ZnIn2TeSe3 (P1, No. 1), substitutional nickel on the zinc site
functional: r2SCAN+rVV10 with HSE06 band edges
zero-phonon line energy E_ZPL for capture of a hole by the defect with charge -1: 1.30 eV
relaxation energy for hole capture in charge state -1: 0.19 eV
⟨ħω⟩ (h⁺ capture, initial q = -1): 18 meV
lower bound on the Huang–Rhys factor S for hole capture in charge state -1: 10.6
classical barrier for nonradiative hole capture in charge state -1: 1.65 eV
peak emission energy Eem for hole capture at charge -1 (if radiative): 1.11 eV

β-zinc pyrophosphate, substitutional indium on the zinc site
functional: r2SCAN with HSE06 band edges
zero-phonon line energy E_ZPL for capture of a hole by the defect with charge -1: 4.47 eV
relaxation energy for hole capture in charge state -1: 1.64 eV
⟨ħω⟩ (h⁺ capture, initial q = -1): 57 meV
classical barrier for nonradiative hole capture in charge state -1: 1.21 eV
peak emission energy Eem for hole capture at charge -1 (if radiative): 2.83 eV
photoluminescence linewidth at 300 K for recombination of a valence-band hole with the defect in charge state -1: 0.80 eV

Ba2CaF6 (Immm, No. 71), vacancy on the fluorine sublattice, 4h site at (0, 0.28, 0.5)
functional: r2SCAN with HSE06 band edges
remark: further charges may be stable
zero-phonon line energy E_ZPL for capture of a hole by the defect with charge 0: 7.36 eV
relaxation energy for hole capture in charge state 0: 1.57 eV
⟨ħω⟩ (h⁺ capture, initial q = 0): 33 meV
lower bound on the Huang–Rhys factor S for hole capture in charge state 0: 47.0
classical barrier for nonradiative hole capture in charge state 0: 5.33 eV
peak emission energy Eem for hole capture at charge 0 (if radiative): 5.79 eV

BaSr3O4 (Cmmm, No. 65), vacancy on the barium sublattice
functional: r2SCAN with HSE06 band edges
remark: further charges may be stable
no-phonon line energy for electron trapping by the defect in charge state -1: 3.05 eV
relaxation energy E_rel (electron capture, initial charge -1): 0.82 eV
mean phonon energy Eph for capture of an electron by the -1 charge state: 36 meV
lower bound on the electron–phonon coupling strength (Huang–Rhys S) for electron capture at defect charge -1: 23.0
classical barrier height Eb for radiationless electron capture at defect charge -1: 1.53 eV
peak photon energy emitted if electron capture by the -1 charge state is radiative: 2.24 eV

Ti3O3N2 (Cm), interstitial N
functional: r2SCAN with HSE06 band edges
zero-phonon line energy E_ZPL for capture of a hole by the defect with charge -1: 1.68 eV
relaxation energy for hole capture in charge state -1: 0.85 eV
⟨ħω⟩ (h⁺ capture, initial q = -1): 65 meV
lower bound on the Huang–Rhys factor S for hole capture in charge state -1: 13.1
classical barrier for nonradiative hole capture in charge state -1: 0.20 eV
peak emission energy Eem for hole capture at charge -1 (if radiative): 0.82 eV

YSiSe3 (P21/c, No. 14), vacancy on the selenium sublattice, 4e site (0.28, 0.69, 0.93)
functional: r2SCAN with HSE06 band edges
remark: further charges may be stable
no-phonon line energy for electron trapping by the defect in charge state +2: 2.00 eV
relaxation energy E_rel (electron capture, initial charge +2): 1.56 eV
mean phonon energy Eph for capture of an electron by the +2 charge state: 8 meV
lower bound on the electron–phonon coupling strength (Huang–Rhys S) for electron capture at defect charge +2: 202.0
classical barrier height Eb for radiationless electron capture at defect charge +2: 0.03 eV

CdGaON (Pca21, No. 29), substitutional cobalt on the gallium site
functional: r2SCAN with HSE06 band edges
zero-phonon line energy E_ZPL for capture of a hole by the defect with charge 0: 1.05 eV
relaxation energy for hole capture in charge state 0: 0.31 eV
⟨ħω⟩ (h⁺ capture, initial q = 0): 68 meV
lower bound on the Huang–Rhys factor S for hole capture in charge state 0: 4.6
classical barrier for nonradiative hole capture in charge state 0: 0.43 eV
peak emission energy Eem for hole capture at charge 0 (if radiative): 0.73 eV

BaBe2Si2O7 (Pmn21, No. 31), silicon-on-beryllium antisite
functional: r2SCAN with HSE06 band edges
remark: further charges may be stable
zero-phonon line energy E_ZPL for capture of a hole by the defect with charge 0: 4.74 eV
relaxation energy for hole capture in charge state 0: 2.98 eV
⟨ħω⟩ (h⁺ capture, initial q = 0): 52 meV
lower bound on the Huang–Rhys factor S for hole capture in charge state 0: 56.8
classical barrier for nonradiative hole capture in charge state 0: 0.26 eV
peak emission energy Eem for hole capture at charge 0 (if radiative): 1.77 eV